Task: estimate the a search for surface states (r2SCAN) result for boron (B) (Pnnm) (remark: may differ on a face or cut of like energy).
Answer: semilocal-DFT surface bandgap 0.67 eV